Calculated properties

r2SCAN meta-GGA gives BaRh$_{5}$Sb$_{2}$ (barium rhodium antimonide) in Immm, No. 71 a 5p orbital population per Sb atom (occupied states) of 3.2 and a centroid of the occupied Sb 5p PDOS (E$_{F}$ = 0) of -4.30 eV.
r2SCAN meta-GGA gives SrAg(SO$_{4}$)$_{2}$ in P$\bar{1}$, No. 2 (at T = 300 K) a lattice thermal conductivity of 1.4 W/m-K, an isotopically pure lattice thermal conductivity of 1.4 W/m-K, a phonon thermal conductivity for a grain size of 100 nm of 1.3 W/m-K, a lattice thermal diffusivity α$_{L}$ of 0.63 mm²/s, a constant-volume heat capacity of 2.22 MJ/(m³ K) and a mode-heat-capacity-weighted average anharmonic linewidth as a percentage of frequency of 5.7.
optB86b-vdW gives PdIn in Pm-3m (+2.4% biaxial strain in the (110) plane) an atomic volume of 17.9 Å³/atom.
r2SCAN+U predicts that CoFe$_{5}$(PO$_{4}$)$_{6}$ in R3, No. 146 has a band gap pressure coefficient of 25.1 meV/GPa, a calculated V(dE_g/dV) of -3.86 eV, a calculated direct band gap deformation potential ∂E$_{g}$,dir/∂ln V of -3.84 eV, a fractional change in magnetic moment per fractional change in volume of 0.04 and an inverse volume compressibility of 154 GPa.
r2SCAN+rVV10 gives K3ScS3 in C2/m a shortest Sc–S distance of 2.38 angstrom and a shortest K–S distance of 3.00 angstrom.
r2SCAN with HSE06 band edges gives Er on Ag's site in Ag2BeGeS4 in I-4 (site 2c at 0 0.5 0.25) (remark: further charges may be stable) a ZPL position for hole capture by a center of charge 0 of 1.51 eV, a d$_{FC}$ (hole capture, initial charge state 0) of 0.52 eV, an average phonon energy for hole capture in charge state 0 of 29 meV, a classical hole capture barrier from the configuration coordinate diagram (initial charge 0) of 0.47 eV, an E$_{em}$ (radiative h⁺ capture, initial charge 0) of 0.99 eV and an emission FWHM at 300 K for hole capture in charge state 0 of 0.40 eV.
HSE06 hybrid DFT gives CaRhAsO$_{6}$ in P$\bar{3}$1c, No. 163 an optical permittivity ε$_{opt}$ of 6.53, an optical index n of 2.56, an optical birefringence of 0.951, a normal-incidence reflectance below the band gap of 0.191 and an electronic polarizability of 16.9 Å³ per formula unit.
r2SCAN meta-GGA predicts that K$_{2}$SbClF$_{6}$ in P1, No. 1 has a formation energy from the elements of -2.62 eV per atom.
r2SCAN+rVV10 predicts that Rb$_{3}$Tl$_{2}$S$_{4}$ (rubidium thallium sulfide) in C2/c, No. 15 has an atomic volume of 33.1 Å³/atom.
PET-OMAD-S (machine-learned potential) gives Au$_{2}$AgCu$_{2}$Zn$_{2}$ intermetallic in C2/m, No. 12 a lowest zone-centre optic mode frequency (negative when imaginary) of 64.83 cm^-1.
PBEsol+DMFT at 600 K with a fixed double counting gives FeCo4 in I4/m a proportion of states on the magnetic ions at the poorer edge of the DMFT band gap, defined as 0 if the gap is absent or set by a broad band of 0.00 %.
r2SCAN + spin-orbit coupling gives Li3GdSb2 in P-3m1 a gadolinium orbital moment m$_{orb}$ for S ∥ a of 0.019 Bohr magnetons.
r2SCAN+rVV10 with HSE06 band edges predicts that Ir(001) on MgO(001) (rock salt structure) has an electron barrier height of 3.90 eV.
r2SCAN meta-GGA predicts that Fe$_{0.65}$B$_{0.26}$Cr$_{0.09}$ glass (remark: a learned potential made the glass) has a harmonic specific heat at 500 K of 0.531 J/(g K) and a harmonic specific heat at 600 K of 0.542 J/(g K).
r2SCAN+rVV10 gives ordered Cs$_{0.75}$K$_{0.25}$Br in Cmmm, No. 65 a hull distance of 46 meV per atom, an E$_{coh}$ per atom of 3.14 eV per atom and a mass density of 3.56 g/cm³.
r2SCAN meta-GGA gives Sr$_{2}$Ca$_{6}$RhAg intermetallic in Fm$\bar{3}$m, No. 225 a small-sphere absorption in water over the 400–700 nm range of 51 μm²/μm³ and a small-sphere absorption in water over the 700–1350 nm range of 7.4 μm²/μm³.